We ran HSE06 on Ba1 Ca2 S8 Sr1 [P2, #3] and found that its mean distance from Sr to its 8 nearest neighbours is 3.072 Å and its mean distance from Ba to its 8 nearest neighbours is 3.151 Å.